Computed values

compound; space group; method; result
cubic TlMnCl3; Pm-3m; PBE+U; "conventional cell volume 133.0 Å³; number of atoms in the cell 5; volume per atom 26.60 Å³"
Ba4N2FI; R-3m, rhombohedral; DFT-LDA; conventional cell volume (hexagonal axes, 24 atoms) 606.5 Å³